First-principles data

Pd₇AuGe₂ [I4/mmm, No. 139] was studied in r²SCAN, where its DOS(EF) equals 0.35 per eV per atom.
Within r²SCAN, CaCo₂B₂ [I4/mmm, No. 139] is found to have a DOS(EF) of 0.16 per eV per atom.
Gd4MgIr [F-43m] was studied in r²SCAN, where its DOS(EF) equals 0.63 per eV per atom.
Within r²SCAN, Hf₂VRu₅B₂ [P4/mbm, No. 127] is found to have a DOS(EF) of 0.32 per eV per atom.
Within r²SCAN, Ni₈ZnSn₂ [Immm, No. 71] is found to have a DOS(EF) of 0.87 per eV per atom.
Within r²SCAN+U, Co3O5F [P2/m] is found to have a DOS(EF) of 0.26 per eV per atom.
Ca₈NiAu₂ [C2/m, No. 12] was studied in r²SCAN, where its DOS(EF) equals 0.74 per eV per atom.
BaCuSb2 [P4/nmm] was studied in r²SCAN+rVV10, where its DOS(EF) equals 0.51 per eV per atom.
Within r²SCAN, Mo₆Fe₃NiN₂ [P2₁, No. 4] is found to have a DOS(EF) of 0.56 per eV per atom.
Hf₄Zn₃In [Pmmm, No. 47] was studied in r²SCAN, where its DOS(EF) equals 0.65 per eV per atom.
Within r²SCAN, MnFeAl₂ [Cmmm, No. 65] is found to have a DOS(EF) of 0.38 per eV per atom.
Within r²SCAN, PdAg₂F [P4/mmm, No. 123] is found to have a DOS(EF) of 0.22 per eV per atom.